According to r²SCAN, orthorhombic CaO4Rh2 (Pnma, #62) has a density ρ of 6.79 g cm⁻³, a signed distance to the hull of all other phases (positive above) of -44 meV/atom and a cohesive energy of the solid of 5.12 eV atom⁻¹.
At the r²SCAN+rVV10 level, orthorhombic BaK3SbTe (Pmmn, #59) shows a density ρ of 3.71 g cm⁻³, a signed distance to the hull of all other phases (positive above) of 18 meV/atom and a cohesive energy of the solid of 2.81 eV atom⁻¹.
According to r²SCAN, orthorhombic Co3ErSi2 (Imma, #74) has a density ρ of 8.46 g cm⁻³, a signed distance to the hull of all other phases (positive above) of 15 meV/atom and a DOS(EF) of 0.28 per eV per atom.
At the r²SCAN level, hexagonal C2TiW (P6_3/mmc, #194) shows a density ρ of 10.44 g cm⁻³, a signed distance to the hull of all other phases (positive above) of -18 meV/atom, a cohesive energy of the solid of 7.58 eV atom⁻¹ and a DOS(EF) of 0.11 per eV per atom.
At the r²SCAN level, Na3AuO2 (Ibam) shows a density ρ of 5.70 g cm⁻³, a signed distance to the hull of all other phases (positive above) of -45 meV/atom and a cohesive energy of the solid of 3.26 eV atom⁻¹.
At the BEEF-vdW level, tetragonal Cu2ScSi2 (I4/mmm, #139) shows a density ρ of 5.11 g cm⁻³ and a DOS(EF) of 0.22 per eV per atom.
At the rev-vdW-DF2 level, K2MgH4 (I4/mmm) shows a density ρ of 1.64 g cm⁻³ and a signed distance to the hull of all other phases (positive above) of -4 meV/atom.
At the GGA-PBE level, hexagonal CoFe3Y2 (P6_3/mmc, #194) shows a density ρ of 6.93 g cm⁻³, a signed distance to the hull of all other phases (positive above) of 13 meV/atom, a cohesive energy of the solid of 4.79 eV atom⁻¹ and a DOS(EF) of 0.82 per eV per atom.
At the r²SCAN level, hexagonal C2Ta (P6/mmm, #191) shows a density ρ of 12.42 g cm⁻³, a mean nearest-neighbor separation of 2.047 angstrom, a unit-cell edge length a of 3.237 angstrom, a unit-cell edge length c of 3.020 angstrom and an average of the 3 shortest interatomic distances from the C site of 1.869 angstrom.
According to r²SCAN, cadmium gallate spinel has a density ρ of 6.57 g cm⁻³, a signed distance to the hull of all other phases (positive above) of -12 meV/atom and a cohesive energy of the solid of 4.45 eV atom⁻¹. As measured, CdGa2O4 (Fd-3m) has a density of 6.62 g/cm³ (spinel, X-ray density).
According to r²SCAN+U, monoclinic strontium manganate(VI) (P2_1/c, #14) has a density ρ of 4.02 g cm⁻³.
According to r²SCAN, cubic Co2FeMn (F-43m, #216) has a density ρ of 8.16 g cm⁻³, a signed distance to the hull of all other phases (positive above) of 178 meV/atom, a cohesive energy of the solid of 4.36 eV atom⁻¹ and a DOS(EF) of 0.47 per eV per atom.
At the r²SCAN level, trigonal potassium sulfate (P-3m1, #164) shows a density ρ of 2.59 g cm⁻³, a signed distance to the hull of all other phases (positive above) of 27 meV/atom and a cohesive energy of the solid of 4.31 eV atom⁻¹. In the lab, K2SO4 (arcanite (β), Pnma) shows a density of 2668 kg/m³ (X-ray).
According to r²SCAN+rVV10, trigonal ClCuTe3Y2 (P3m1, #156) has a density ρ of 5.35 g cm⁻³, a signed distance to the hull of all other phases (positive above) of 89 meV/atom and a cohesive energy of the solid of 4.53 eV atom⁻¹.
According to r²SCAN, D022 Ga3Nb has a density ρ of 8.00 g cm⁻³, a signed distance to the hull of all other phases (positive above) of -21 meV/atom, a cohesive energy of the solid of 4.08 eV atom⁻¹ and a DOS(EF) of 0.15 per eV per atom.
At the GGA-PBE level, tetragonal barium sulfate (I4_1/amd, #141) shows a density ρ of 3.86 g cm⁻³, a signed distance to the hull of all other phases (positive above) of 68 meV/atom and a cohesive energy of the solid of 5.07 eV atom⁻¹. As measured, BaSO4 (Pnma) has a cohesive energy of 2929 kJ/mol (298 K, standard enthalpy of atomisation). As measured, BaSO4 (rhombic, Pnma) has a density of 4.5 g/cm³.